Computed values

Q: What does DFT-r2SCAN give for a neutral Gd vacancy in Gd2RuO6 (C2/c) (site 4e at 0 0.63 0.25, Gd-rich)?
A: The unrelaxed defect formation energy is 13.08 eV.

Task: estimate the DFT-r2SCAN result for a neutral Pd monovacancy (V_{Pd}) in In4Pd2Y5 (Pbam) (palladium chemical potential at its upper limit).
Answer: unrelaxed defect formation energy 2.18 eV and total moment difference (final − initial) 0.0 μB

Q: What does DFT-r2SCAN give for a neutral Ir monovacancy (V_{Ir}) in Al9Ir3Ca2 (Cmcm) (Wyckoff 4a, (x, y, z) = (0, 0, 0), Ir-rich chemical potentials)?
A: The unrelaxed defect formation energy is 4.40 eV and the total moment difference (final − initial) is 0.0 μB.

Task: estimate the DFT-r2SCAN result for a neutral O monovacancy (V_{O}) in trirutile Ta2ZnO6 (Wyckoff position 4f at (0.31, 0.31, 0), in the O-rich limit).
Answer: unrelaxed defect formation energy 6.67 eV and total moment difference (final − initial) 0.0 μB

Q: What does r2SCAN+U give for a neutral Pd monovacancy (V_{Pd}) in delafossite CrPdO2 (palladium chemical potential at its upper limit)?
A: The unrelaxed defect formation energy is 1.75 eV and the total moment difference (final − initial) is 0.0 μB.

Q: What does DFT-r2SCAN give for a neutral P monovacancy (V_{P}) in Cu4LaP3 (P4/nmm) (P-rich growth conditions, 2c site at fractional coordinates (0.25, 0.25, 0.47)) (remark: ends as Cu on P's site beside a vacancy of Cu)?
A: The unrelaxed defect formation energy is 2.35 eV and the total moment difference (final − initial) is 0.0 μB.

Task: estimate the DFT-r2SCAN result for a neutral Zn monovacancy (V_{Zn}) in Cr4ZnAgSe8 (F-43m) (zinc chemical potential at its upper limit).
Answer: unrelaxed defect formation energy 2.59 eV and total moment difference (final − initial) -1.4 μB

Q: What does r2SCAN+rVV10 give for a neutral Cl monovacancy (V_{Cl}) in C18H18ClFeN (P-1) (chlorine chemical potential at its upper limit)?
A: The unrelaxed defect formation energy is 3.18 eV and the total moment difference (final − initial) is 1 μB.

Task: estimate the DFT-r2SCAN result for a neutral B vacancy in CrB4 (Pnnm) (site 4g at 0.23 0.68 0, B-rich).
Answer: unrelaxed defect formation energy 2.88 eV and total moment difference (final − initial) 0.0 μB

Q: What does DFT-r2SCAN give for a neutral Ti monovacancy (V_{Ti}) in TiCu2Te3 (C2/m) (titanium chemical potential at its upper limit)?
A: The unrelaxed defect formation energy is 3.73 eV and the total moment difference (final − initial) is 0.0 μB.

Task: estimate the DFT-r2SCAN result for a neutral Mg monovacancy (V_{Mg}) in Al2MgSi2 (P-3m1) (magnesium chemical potential at its upper limit).
Answer: unrelaxed defect formation energy 1.41 eV

Q: What does DFT-r2SCAN give for a neutral vanadium monovacancy (v_{V}) in zircon VLuO4 (vanadium chemical potential at its upper limit)?
A: The unrelaxed defect formation energy is 17.17 eV.

Q: What does DFT-r2SCAN give for a neutral Ti monovacancy (V_{Ti}) in Ti3Zn2O8 (C2/m) (Wyckoff site 4h, x = 0, y = 0.27, z = 0.5, titanium-rich growth)?
A: The unrelaxed defect formation energy is 16.29 eV and the total moment difference (final − initial) is 2 μB.

Q: What does DFT-r2SCAN give for a neutral Sc monovacancy (V_{Sc}) in spinel Sc2MnSe4 (scandium chemical potential at its upper limit)?
A: The unrelaxed defect formation energy is 8.03 eV.

Task: estimate the DFT-r2SCAN result for a neutral Ba monovacancy (V_{Ba}) in Ag2Ba (P6/mmm) (barium chemical potential at its upper limit).
Answer: unrelaxed defect formation energy 2.79 eV and total moment difference (final − initial) 0.0 μB

Q: What does DFT-r2SCAN give for a neutral Si monovacancy (V_{Si}) in HgCu2SiSe4 (Pmn21) (silicon chemical potential at its upper limit)?
A: The unrelaxed defect formation energy is 3.39 eV.

Task: estimate the DFT-r2SCAN result for a neutral Sc monovacancy (V_{Sc}) in orthorhombic ScLaO3 (Pnma) (scandium chemical potential at its upper limit).
Answer: unrelaxed defect formation energy 15.53 eV and total moment difference (final − initial) 1 μB

Q: What does DFT-r2SCAN give for a neutral Zr monovacancy (V_{Zr}) in Zr4PSe5 (C2/m) (Wyckoff position 4i (0.5, 0, 0.77), Zr-rich limit)?
A: The unrelaxed defect formation energy is 3.74 eV and the total moment difference (final − initial) is 0.0 μB.

Q: What does DFT-r2SCAN give for a neutral Ca monovacancy (V_{Ca}) in CuCaP2O7 (P21/c) (calcium chemical potential at its upper limit)?
A: The unrelaxed defect formation energy is 11.67 eV and the total moment difference (final − initial) is 0.1 μB.

Q: What does DFT-r2SCAN give for a neutral O monovacancy (V_{O}) in Ta4SrO11 (P6322) (4f position, fractional coordinates 1/3, 2/3, 0.03, oxygen-rich environment)?
A: The unrelaxed defect formation energy is 5.98 eV and the total moment difference (final − initial) is 0.0 μB.

Task: estimate the DFT-r2SCAN result for a neutral Eu monovacancy (V_{Eu}) in ZnEuGe (P63/mmc) (europium chemical potential at its upper limit).
Answer: unrelaxed defect formation energy 3.55 eV and total moment difference (final − initial) -8.8 μB

Task: estimate the DFT-r2SCAN result for a neutral Gd vacancy in GdAlO3 perovskite (Pnma) (Gd-rich).
Answer: unrelaxed defect formation energy 14.71 eV and total moment difference (final − initial) 10 μB

Q: What does DFT-r2SCAN give for a neutral Zn monovacancy (V_{Zn}) in stannite-type ZnCu2GeS4 (zinc chemical potential at its upper limit)?
A: The unrelaxed defect formation energy is 2.37 eV and the total moment difference (final − initial) is 0.0 μB.

Q: What does DFT-r2SCAN give for a neutral Al monovacancy (V_{Al}) in inverse perovskite AlSc3N (aluminum chemical potential at its upper limit)?
A: The unrelaxed defect formation energy is 4.13 eV.